Calculated properties

Compound  Symmetry  Theory  Remark  Result
Mn2CoAl2B2  Cmmm  SevenNet-0 (machine-learned potential)  doubtful: it relaxed to a cell whose proportions differ from the given one's by over 8%  unit cell volume (14 atoms) 138.3 Å³
ZrIrCuGa  F-43m  MACE-MPA-0 (machine-learned potential)  -  cell volume (Z = 4) 253.8 Å³
MoP5  P21/m  DFT (r2SCAN)  -  conventional cell volume (12 atoms) 214.0 Å³; volume per atom 17.83 Å³
NaTi2N3  I4/mmm  DFT (r2SCAN)  -  cell volume V (12 atoms) 147.1 Å³
MgPt5P  P4/mmm  DFT (r2SCAN)  -  unit-cell volume (Z = 1) 106.4 Å³
C5H5Br2N  Pca21  HSE06+D3(BJ)  -  volume of the unit cell 679.1 Å³; number of formula units Z 4
HfZrAu4Cu2Zn4  C2/m  r2SCAN+SOC  -  unit cell volume 389.2 Å³; number of atoms in the cell 24
NaAg4F5  I4/m  DFT (r2SCAN)  -  cell volume 274.2 Å³; number of atoms in the cell 20; volume per atom 13.71 Å³
RbCu2VS4  Ama2  DFT (r2SCAN)  -  unit cell volume 734.4 Å³; number of atoms in the cell 32; volume per atom 22.95 Å³
Cs5AuO2Se  P4/mmm  MACE-MPA-0 (machine-learned potential)  -  cell volume (Z = 1) 350.5 Å³
Mg2Zn4Se5Te  P3m1  PET-OMat-S (machine-learned potential)  -  unit-cell volume 309.3 Å³; number of formula units Z 1
In2Ga2Al2Sb5As  Pm  PET-OMat-S+D3(BJ) (machine-learned potential)  -  unit cell volume 357.9 Å³; number of atoms in the cell 12; volume per atom 29.82 Å³